{"compound": "Co7Ti4Si4", "space_group": "P-43m", "method": "r²SCAN", "magnetic moment per atom [μB/atom]": 0.34}